{"formula": "I4 K1 Sb1", "sg": "C2/m, no. 12", "xc": "HSE06+D3", "calculated minimum vertical band gap [eV]": 2.244}
{"formula": "Ca2 N2 Pt1", "sg": "I4/mmm, no. 139", "xc": "r2SCAN", "Pt-projected spin moment magnitude from a calculation with spin-orbit coupling [μ_B]": 0.49, "N-projected spin moment magnitude from a calculation with spin-orbit coupling [μ_B]": 0.37}
{"formula": "Ba2Pd12Sn7", "sg": "P-3", "case": "119Sn Mössbauer spectrum", "xc": "r2SCAN", "mean IS (vs. CaSnO3 or SnO2) [mm/s]": 1.84}
{"formula": "Al2 Ba1 Sn2 Sr2", "sg": "Immm, no. 71", "xc": "r2SCAN", "elastic modulus c44 [GPa]": 24.3, "elastic modulus c55 [GPa]": 26.5, "elastic modulus c66 [GPa]": 30.7}
{"formula": "Mg1 Mn1 Se2", "sg": "Cm, no. 8", "xc": "r2SCAN", "remark": "not the ground state", "lowest zone-center optical phonon frequency (negative if imaginary) [1/cm]": 50.62}
{"formula": "Cu2 Se5 Sr2 Zr1", "sg": "C2/m, no. 12", "case": "neutral V_Cu defect, 30-atom cell", "xc": "r2SCAN", "mean outward relaxation of the nearest neighbours around the defect [Å]": -0.031, "largest atomic shift in the host crystal [Å]": 0.122}
{"formula": "Br3 Cl1 In2 Mg1", "sg": "Immm, no. 71", "xc": "r2SCAN+rVV10", "nearest-neighbour bond length d(Mg–Cl) [Å]": 2.43, "nearest-neighbour bond length d(Mg–Br) [Å]": 2.60, "nearest-neighbour bond length d(In–Br) [Å]": 3.19}
{"formula": "ordered CdTe0.5Se0.5", "sg": "I-42d, no. 122", "case": "Sm_Cd defect, in the growth that favours it most", "xc": "r2SCAN+rVV10 with HSE06 band edges", "formation energy for EF in the middle of the band gap [eV]": 1.04}
{"formula": "melt-quenched amorphous Ni0.44Pt0.16Au0.15P0.25", "xc": "r2SCAN", "remark": "a learned potential made the glass; this method failed its lab check", "κ_tot at 100 K [W m-1 K-1]": 1.76, "κ_tot at 150 K [W m-1 K-1]": 2.52, "κ_tot at 200 K [W m-1 K-1]": 3.26, "κ_tot at 250 K [W m-1 K-1]": 4.00, "κ_tot at 400 K [W m-1 K-1]": 6.25, "κ_tot at 500 K [W m-1 K-1]": 7.77}
{"formula": "Gd1.25Y0.75Ti2O7", "sg": "Fd-3m", "case": "random alloy", "xc": "r2SCAN", "enthalpy of mixing [meV atom⁻¹]": 0.1, "ΔH_mix/[x(1 − x)] [eV per shared site]": 0.002, "density ρ [g/cm^3]": 5.99, "relative volume deviation from Vegard's law [%]": 0.0}
{"formula": "Mg2Ge3O8", "sg": "C2/m", "case": "Ge on Mg's site", "xc": "r2SCAN with HSE06 band edges", "remark": "further charges may be stable", "E_ZPL (hole capture, initial charge 0) [eV]": 3.42, "lattice relaxation energy for hole capture by the 0 charge state [eV]": 1.25, "mean phonon energy Eph for capture of a hole by the 0 charge state [meV]": 66, "Huang–Rhys factor (lower bound) for hole capture in the 0 charge state": 18.9, "classical NMP hole-capture barrier (initial charge state 0) [eV]": 0.95, "peak emission energy Eem for hole capture at charge 0 (if radiative) [eV]": 2.18}
{"formula": "V4CdO10", "sg": "Amm2", "case": "+1.5% uniaxial strain along [001], other dimensions held", "xc": "HSE12", "max. atomic spin moment ms [μ_B]": 0.787}
{"formula": "Li3Cu2O4", "sg": "C2/m", "xc": "r2SCAN", "incompressibility [GPa]": 73}
{"formula": "clinopyroxene CaMgGe2O6", "xc": "r2SCAN", "incompressibility [GPa]": 106}
{"formula": "RbNaS", "sg": "P4/nmm", "case": "(100) surface, 9.3 Å film", "xc": "r2SCAN", "surface ionization energy [eV]": 3.59}
{"formula": "Cr3Mo2O12", "sg": "Cm", "case": "start: r²SCAN+U", "xc": "G₀W₀@r2SCAN+U with spin-orbit coupling", "splitting between majority- and minority-spin conduction band minima (r²SCAN+U+G0W0, SOC included) [eV]": 0.23}
{"formula": "amorphous Hf76Mg19La5 oxide", "xc": "r2SCAN+rVV10", "remark": "a learned potential made the glass", "high-frequency dielectric constant": 4.18, "zero-frequency dielectric constant": 19.0}
{"formula": "S2 V1", "sg": "R-3m, no. 166", "xc": "rVV10", "V/N [A^3/atom]": 18.0}
{"formula": "C4H3Cl2NS", "sg": "P21/c, no. 14", "xc": "r2SCAN+rVV10 shifted to the HSE06 gap", "direct optical absorption onset E_onset at 1 μm⁻¹ [eV]": 4.11, "calculated onset–gap separation (E_onset − E_gap) [eV]": 0.00, "direct optical absorption onset E_onset at 10 μm⁻¹ [eV]": 4.20, "coefficient of direct absorption for 589 nm light [per μm]": 0.00, "ideal solar cell efficiency for a 0.5 μm thick absorber with direct absorption only [%]": 0.0}
{"formula": "In3GaSbAs3", "sg": "Amm2", "xc": "HSE06", "calculated minimum vertical band gap [eV]": 0.327, "mh* (harmonic average over directions) [mₑ]": 0.059, "GH [GPa]": 30.96, "aggregate Young's modulus Y (VRH) [GPa]": 78.54, "isotropic Poisson ratio (VRH)": 0.268, "empirical-model Hv [GPa]": 4.676}
{"formula": "In1 Ir2 Y6", "sg": "Immm, no. 71", "xc": "r2SCAN", "Drude plasma frequency [eV]": 1.62, "RMS Fermi velocity [×10⁵ m/s]": 1.94, "resistivity–mean free path product (ρλ) [×10⁻¹⁶ Ω m²]": 40.1, "smallest intraband plasma frequency [eV]": 1.51, "highest plasma frequency ωp in any direction [eV]": 1.78, "electrical resistivity times electron mean free path (ρ·λ) for transport along the best axis [×10⁻¹⁶ Ω m²]": 32.8}
{"formula": "Ir1 Mn6 Ru1", "sg": "P4/m, no. 83", "xc": "r2SCAN", "absorption cross section per particle volume (C_abs/V) for a small sphere immersed in water, 400 to 700 nm [μm²/μm³]": 10, "absorption cross section per particle volume (C_abs/V) for a small sphere immersed in water, 700 to 1350 nm [μm²/μm³]": 4.3}
{"formula": "Bi1 O8 P2 Rb3", "sg": "P-3m1, no. 164", "xc": "r2SCAN", "average Bader charge of Rb [e]": 0.88, "average Bader charge of Bi [e]": 2.17, "average Bader charge of P [e]": 3.85, "average Bader charge of O [e]": -1.56}
{"formula": "Al1 Cr3 S8 Zn2", "sg": "R-3m, no. 166", "xc": "r2SCAN", "average self-force constant of Zn [N/m]": 105, "average self-force constant of Al [N/m]": 143, "average self-force constant of Cr [N/m]": 204, "average self-force constant of S [N/m]": 160}